Compound, Symmetry, System, Functional, Remark, Result
In3AlSb2As2, C2, at 1 GPa, DFT-HSE06, -, V/N 30 Å^3/atom
Ba2Cu2AlF11, "P3_2, #145", -, r2SCAN+U, -, formation energy relative to the convex hull 0.0 meV/atom; theoretical density 4.89 g/cm^3
Bi9AuNb4W4O36, "Pm, #6", -, DFT-r2SCAN, -, compression modulus 68 GPa
Ag3SeF, "R3, #146", -, DFT-PBEsol, -, V/N 19 Å^3/atom
1T-ZrS2, -, -, HSE06 + SOC, -, intrinsic conductivity normalised by the relaxation time τ at 900 K 0.00065 ×10¹⁸ per Ω m s
K3CmF8, "I4/mmm, #139", -, DFT-HSE06, -, calculated energy gap 1.1 eV
ScPt2Zn3, "P6/mmm, #191", "+1% biaxial strain in the (0001) plane, other dimensions held", PET-MAD-S 1.6 (machine-learned potential), without LO-TO splitting, highest optical phonon frequency at Γ 286 cm-1
Mg2In3MnS8, "R-3m, #166", at 1 GPa, DFT-PBEsol, -, V/N 21 Å^3/atom
C22H28N2O2S2, "C2, #5", -, r2SCAN+rVV10, -, "dE_g/dP -160 meV/GPa; calculated dE_g/d ln V 1.76 eV; calculated direct band gap deformation potential ∂Eg,dir/∂ln V 1.39 eV; inverse volume compressibility 11.0 GPa"
NaBaIrH6, F-43m, electrons, r2SCAN + SOC, -, thermopower S with 1e+18 carriers/cm³ at 900 K -681 uV/K; thermopower S with 1e+19 carriers/cm³ at 900 K -483 uV/K; thermopower S with 1e+20 carriers/cm³ at 900 K -288 uV/K; thermopower S with 1e+21 carriers/cm³ at 900 K -116 uV/K
Ca2Cu3Zn2, "C2/m, #12", -, DFT-r2SCAN, -, shear modulus 23.9 GPa; Young modulus 63.2 GPa; transverse contraction ratio 0.32; theoretical density 5.10 g/cm^3; inverse volume compressibility 57.4 GPa; universal elastic anisotropy index 2.0
Co5Ga, "C2/m, #12", -, DFT-r2SCAN, -, theoretical density 8.93 g/cm^3; energy of cohesion 4.43 eV atom⁻¹; density of states at the Fermi level 0.71 per eV per atom
YH2Br, P-3m1, at 600 K, r2SCAN+rVV10, -, κph 4.1 W/mK; lattice thermal conductivity κl in the absence of isotopic disorder 4.1 W/mK; phonon thermal conductivity κph in grains of size 100 nm 3.3 W/mK; phononic thermal diffusivity 1.9 mm²/s; CV per unit volume 2.15 MJ/(m³ K); heat-capacity-weighted anharmonic linewidth (% of frequency) 4.2
HfRhSn, "F-43m, #216", -, DFT-r2SCAN, -, ε1 at 633 nm 16; absorptive part ε2 of the complex permittivity for 633 nm light 1.1
Hf4NiPt, "I422, #97", -, DFT-r2SCAN, -, Hf 5d partial density of states at the Fermi level per eV per Hf atom 0.86; Ni 3d partial density of states at the Fermi level per eV per Ni atom 0.28; Pt 5d partial density of states at the Fermi level per eV per Pt atom 0.14
BeSe(110) grown on InGaZnO4(11-20), -, -, r2SCAN+rVV10 with HSE06 band edges, -, valence band discontinuity ΔEv (positive if higher in BeSe) 2.38 eV; conduction band discontinuity ΔEc (positive if higher in BeSe) 2.72 eV